crystal & symmetry & theory & unit cell volume [Å³] & number of formula units Z \\
\hline
Hf6ZnAl5 & Cmmm & PBEsol & 434.8 & 2 \\